Simulation summary

* rock-salt ZnO (space group Fm-3m), at 12 GPa: PET-OMAD-S (machine-learned potential) longitudinal acoustic velocity (polycrystalline average) 6.923 km s⁻¹, vt (polycrystal) 3.396 km s⁻¹, θD from elastic constants 542.1 K; vs experimental value: ZnO (P63mc) at ambient pressure: longitudinal speed of sound 6.4 km/s (300 K); ZnO (wurtzite, P63mc) at ambient pressure: transverse speed of sound 2945 m/s, Debye temperature 416 K (calorimetric, low-temperature limit)
* GaP, doped with 10^19.45 cm⁻³ Zn, grown at 950 °C with anion share 0.5 and 10^0 bar of hydrogen, annealed at 550 °C: HSE (33% exact exchange) defect energies in mass action common logarithm of the number of holes per cubic centimeter 19.33, supersaturation Δμ -0.00966 eV
* MoNbRbO6 (space group Cc): r2SCAN cell volume per atom 15.9 Å3/atom
* MoTa2N3 (space group P-6m2): PBE mean density of states in a window of roughly ±0.2 eV centred on EF 0.400 states/eV per atom
* Fe3Ta3C (space group Fd-3m): r2SCAN crystal density 12.84 g/cm³, E_hull (compound itself excluded from the hull) 16 meV/atom, E_coh per atom 6.82 eV/atom, DOS at the Fermi level 0.48 per eV per atom
* YGaN2 (space group P3m1), -3% biaxial strain in the (0001) plane: PBE directionally averaged hole effective mass (harmonic mean) 1.750 m0, E_strain 14.74 meV/atom, mean in-plane normal stress in the tension-positive convention -5.396 GPa
* Rh3YB2 (11-21) (space group P6/mmm): PET-MAD adsorption energy of intact N2 from a machine-learned potential, with geometries optimized by the same potential -1.05 eV, co-adsorption energy of neighbouring N2 fragments from a machine-learning interatomic potential at its own optimised geometries -2.41 eV
* Na2Ca3AuSb3 (space group Imm2): r2SCAN electron effective mass m* 0.30 m0
* UYS2 (space group R-3m): r2SCAN formation energy per atom -2.01 eV/atom
* SnPbI4 (space group P21/m): HSE06+D3 cell volume per atom 40.3 Å3/atom
* CsCl-type KCl: r2SCAN+rVV10 crystal density 2.38 g/cm³, E_hull (compound itself excluded from the hull) 30 meV/atom, E_coh per atom 3.38 eV/atom; vs experimental value: KCl (Fm-3m): cohesive energy 669 kJ/mol, or 3.47 eV per atom (enthalpy of atomization); KCl (sylvine, cubic, Fm-3m): density 1.99 g/cm³
* SnTaRu2 (space group Fm-3m): PBE cell volume per atom 16.3 Å3/atom